Task: estimate the DFT-HSE06 result for the Be_Ga–Li_Ga pair in monoclinic Ga2O3 (remark: the host may rearrange around Be_Ga–Li_Ga(+1)).
Answer: transition level above valence band (+1/0) 1.14 eV and transition level below conduction band (+1/0) 3.05 eV

Q: What does r2SCAN+rVV10 with HSE06 band edges give for N on Te's site in TlAgTe (Pnma) (remark: further charges may be stable)?
A: The transition level above valence band (+1/-1) is 0.10 eV and the transition level below conduction band (+1/-1) is 0.98 eV.

Task: estimate the DFT-HSE06 result for the Co_Ca defect in Ba2CaBi2 (No. 36).
Answer: transition level above valence band (0/-1) 0.88 eV and transition level below conduction band (0/-1) 0.49 eV

Task: estimate the r2SCAN with HSE06 band edges result for the Ni_Sn defect in Zn2SnO4 (No. 65) (remark: further charges may be stable).
Answer: transition level above valence band (0/-1) 1.31 eV, transition level below conduction band (0/-1) 1.17 eV and transition level below conduction band (-1/-2) 0.21 eV

Q: What does DFT-HSE06 give for the Li_Ge defect in Li2GeO3 (No. 36)?
A: The transition level above valence band (0/-1) is 3.09 eV, the transition level below conduction band (0/-1) is 2.58 eV, the transition level above valence band (-1/-2) is 4.45 eV, the transition level below conduction band (-1/-2) is 1.22 eV, the transition level above valence band (-2/-3) is 4.86 eV and the transition level below conduction band (-2/-3) is 0.81 eV.

Q: What does r2SCAN with HSE06 band edges give for Pr on Mg's site in MgBeSn2P4 (I-4) (remark: 4f levels left out)?
A: The transition level above valence band (+1/-1) is 1.59 eV and the transition level below conduction band (+1/-1) is 0.28 eV.

Task: estimate the r2SCAN with HSE06 band edges result for the Ru_i defect in m-ZrO2 (remark: further charges may be stable).
Answer: transition level above valence band (+4/+3) 1.28 eV, transition level below conduction band (+4/+3) 3.93 eV, transition level above valence band (+3/+2) 1.96 eV, transition level below conduction band (+3/+2) 3.25 eV, transition level above valence band (0/-2) 4.46 eV and transition level below conduction band (0/-2) 0.74 eV

Q: What does PBE0 give for Al on Si's site next to N on O's site in HfSiO4 (I41/amd) (remark: Al_Si–N_O(+4) has rearranged away from the named sites)?
A: The transition level above valence band (+4/+3) is 1.69 eV.